Calculated properties

MACE-MPA-0 (machine-learned potential) predicts that Au2HgSnS2Te2 (space group Fmm2) has a conventional cell volume (32 atoms) of 950.6 Å³ and a volume per atom of 29.71 Å³.
r²SCAN+rVV10 predicts that Mg3TiSe5 (space group P-3m1, no. 164) has a conventional cell volume (72 atoms) of 1515 Å³.